First-principles data

Task: estimate the r2SCAN0 result for MgZrF₆ (No. 163).
Answer: total magnetic moment 0.00 μB per formula unit